Calculations on BaP2 in P21/c with hybrid DFT (HSE06) yield a computed band gap of 1.1 eV. Calculations on Rb2GeOSeS in C2/m with r2SCAN+rVV10 shifted to the HSE06 gap yield a refractive index at long wavelengths of 1.87, an electronic permittivity of 3.51, a refractive index at 589 nm of 1.93, a birefringence at long wavelengths of 0.251, a birefringence at 589 nm of 0.295 and a Abbe number of 21. With HSE06 with spin–orbit coupling, we obtain for As$_{4}$Sr$_{3}$ in Fdd2, orthorhombic a undoped conductivity over relaxation time (a, 600 K) of 0.00016 ×10¹⁸ per Ω m s, a undoped conductivity over relaxation time (a, 900 K) of 0.011 ×10¹⁸ per Ω m s, a undoped conductivity over relaxation time (b, 600 K) of 0.00012 ×10¹⁸ per Ω m s, a undoped conductivity over relaxation time (b, 900 K) of 0.0087 ×10¹⁸ per Ω m s, a undoped conductivity over relaxation time (c, 600 K) of 0.00016 ×10¹⁸ per Ω m s and a undoped conductivity over relaxation time (c, 900 K) of 0.012 ×10¹⁸ per Ω m s. Calculations on the P6/mmm LaCu$_{2}$(10$\bar{1}$1)/R$\bar{3}$m KLaTe$_{2}$(0001) interface with r2SCAN+rVV10 yield a shortest distance across of 2.90 Å and an interface dipole of 2.40 eV. Calculations on Ag$_{2}$AuBa$_{5}$O in Cmc2$_{1}$, orthorhombic with DFT (r2SCAN) yield a states at the Fermi level of 0.63 per eV per atom. Calculations on the R$\bar{3}$c GaF$_{3}$(01$\bar{1}$2)/Pnma YScO$_{3}$(110) interface with r2SCAN+rVV10 yield a work of separation of 2.15 J/m², a shortest distance across of 1.82 Å and an interface dipole of 2.40 eV. With r2SCAN+U, we obtain for CoAlF5 in C2/m a computed least direct gap of 3.98 eV. Calculations on the P6$_{3}$/mmc Ti(0001)/P6$_{3}$/mmc AgAlO$_{2}$(11$\bar{2}$0) interface with r2SCAN+rVV10 (remark: this method failed a lab check: work of separation) yield a work of separation of 3.88 J/m². With DFT (r2SCAN), we obtain for Ce3Pb2Sn5 in Cmmm a states at Fermi level with spin-orbit coupling of 0.59 per eV per atom. Calculations on CaO$_{9}$V$_{4}$ in P4/n, tetragonal with r2SCAN+U yield a rms displacement along one axis at 298 K (Ca) of 0.083 Å, a rms displacement along one axis at 298 K (V) of 0.071 Å and a rms displacement along one axis at 298 K (O) of 0.093 Å. Calculations on P4/mmm FePd(001) on Pm-3m ScRh3(100) with r2SCAN+rVV10 yield a work of separation of 5.95 J/m², a shortest distance across of 2.53 Å and a contact potential of -0.481 eV. With DFT (r2SCAN), we obtain for CuKMnS$_{2}$ in Cmme, orthorhombic a distance to the next valence band of its spin of 0.05 eV.